Calculated properties

We ran r²SCAN on a neutral Al vacancy in ErZn11Al (space group C2/m) (Al-rich) and found that its energy of formation is 0.5 eV.
When a neutral Cu-on-Ag antisite (site 1 of 3) in AgCu2 (space group Cm) (36-atom cell, Cu-rich) is calculated with HSE (remark: doubtful: it includes the strain energy of another functional's geometry), the energy of formation is 0.1 eV.
When a neutral Gd vacancy in Gd2Si2O7 (space group Pnma) (Gd-rich) is calculated with r²SCAN, the energy of formation is 16.1 eV.
When neutral Vac_Ti (site 1 of 2) in ZnPbTi4N2 (space group P-6m2) (32-atom cell, from the pure elements) is calculated with BEEF-vdW (remark: doubtful: it includes the strain energy of another functional's geometry), the energy of formation is 3.0 eV.
When neutral Vac_Ga in CuGa2O(SeO3)3 (space group Pmna) (site 4h at 0 0.51 0.12, Ga-rich) is calculated with r²SCAN, the energy of formation is 7.0 eV.
When neutral Ti_Hf in HfTiAl4 (space group F-43m) (48-atom cell, from the pure elements) is calculated with r2SCAN+SOC, the energy of formation is 0.4 eV.
When a neutral Pt vacancy (4-fold site) in Sr2Pt3AuGe4 (space group P-4m2) (30-atom cell, from the pure elements) is calculated with r2SCAN+SOC (remark: doubtful: it includes the strain energy of another functional's geometry), the energy of formation is 1.0 eV.
We ran optB86b-vdW on a neutral Ca interstitial in Ca2AlO4 (space group I4/mmm) (35-atom cell, from the pure elements) (remark: doubtful: it includes the strain energy of another functional's geometry) and found that its energy of formation is -3.9 eV.
When a neutral In vacancy in Ca4In2O (space group I41/amd) (In-rich) is calculated with r²SCAN, the energy of formation is 2.3 eV.
When a neutral Ca vacancy in CaLa5N6 (space group C2/m) (Ca-rich) is calculated with r²SCAN, the energy of formation is 5.1 eV.
We ran r2SCAN+rVV10 on neutral Pb_Te in Pb4S2SeTe (space group C2) (32-atom cell, from the pure elements) and found that its energy of formation is 2.5 eV.
We ran LDA on neutral Vac_Br in Ag2RhBr6 (space group P-31m) (27-atom cell, from the pure elements) and found that its energy of formation is 2.1 eV.
When a neutral Cr vacancy in Cr23C6 (space group Fm-3m) (site 4a at 0 0 0, Cr-rich) is calculated with r²SCAN, the energy of formation is 0.1 eV.
We ran PET-MAD-S 1.6 (machine-learned potential) on neutral Bi_In (site 1 of 3) in In4Bi3 (space group R-3) (28-atom cell, In-rich) and found that its energy of formation is 0.2 eV.
We ran rev-vdW-DF2 on neutral Vac_As in Ti6AuAs2 (space group P31m) (27-atom cell, from the pure elements) (remark: doubtful: it includes the strain energy of another functional's geometry) and found that its energy of formation is 4.3 eV.
When a neutral Sr vacancy in SrAuSi3 (space group I4mm) (Sr-rich) is calculated with r²SCAN, the energy of formation is 3.2 eV.
When neutral Vac_Ag in AgZn2GaSe4 (space group I-42m) (Ag-rich) is calculated with r²SCAN, the energy of formation is 0.9 eV.
We ran SevenNet-l3i5 (machine-learned potential) on neutral As_i in K2Sc2As2O (space group I4/mmm) (35-atom cell, from the pure elements) (remark: doubtful) and found that its energy of formation is 1.3 eV.
We ran HSE on neutral Ge_i in CoNi6Ge4 (space group P3m1) (33-atom cell, from the pure elements) (remark: doubtful: it includes the strain energy of another functional's geometry) and found that its energy of formation is -0.3 eV.
We ran rVV10 on neutral Vac_In (site 6 of 8) in In8Te4Se3S (space group Pm) (32-atom cell, from the pure elements) and found that its energy of formation is 2.6 eV.
We ran r²SCAN on neutral Vac_K in vacancy-ordered double perovskite K2PdCl6 (space group Fm-3m) (K-rich) and found that its energy of formation is 5.9 eV.
We ran r²SCAN on neutral Vac_Nd in 6H-perovskite Ba3NdRu2O9 (space group P63/mmc) (Nd-rich) and found that its energy of formation is 7.8 eV.
We ran HSE on neutral Vac_Pt in MnPt2Cu5 (space group Pbam) (32-atom cell, from the pure elements) (remark: doubtful: it includes the strain energy of another functional's geometry) and found that its energy of formation is 2.2 eV.
When neutral Vac_Se (site 1 of 5) in NbW3Se5Te3 (space group Cm) (24-atom cell, from the pure elements) is calculated with HSE (remark: doubtful: it includes the strain energy of another functional's geometry), the energy of formation is 3.4 eV.
We ran r²SCAN on neutral Vac_O in SrAcAl3O7 (space group Cmm2) (site 2a at 0 0 0.66, O-rich) and found that its energy of formation is 6.4 eV.
We ran HSE on neutral Vac_P (5-fold site) in Ca2Pt2Pd2P3 (space group I-4m2) (36-atom cell, from the pure elements) (remark: doubtful: it includes the strain energy of another functional's geometry) and found that its energy of formation is 2.8 eV.
We ran r²SCAN on neutral Vac_O in witherite (BaCO3) (site 8d at 0.08 0.04 0.82, O-rich) and found that its energy of formation is 4.9 eV.
When neutral Vac_La in LaAlSn (space group I41md) (La-rich) is calculated with r²SCAN, the energy of formation is 3.1 eV.
We ran GGA-PBEsol on neutral Ca_i in Ca3TlN (space group Pm-3m) (40-atom cell, from the pure elements) (remark: doubtful) and found that its energy of formation is 2.0 eV.
When neutral Vac_S (site 2 of 4) in Pb2CdSnS4 (space group Pmm2) (32-atom cell, from the pure elements) is calculated with r2SCAN+rVV10+SOC (remark: doubtful: it includes the strain energy of another functional's geometry), the energy of formation is 2.6 eV.
We ran LDA on neutral Vac_O (next to 1 Ir) in Sc2IrInO8 (space group Cmmm) (24-atom cell, from the pure elements) (remark: doubtful: it includes the strain energy of another functional's geometry) and found that its energy of formation is 2.5 eV.
We ran r²SCAN on neutral Vac_F in matlockite-type BaFCl (24-atom cell, from the pure elements) and found that its energy of formation is 6.7 eV.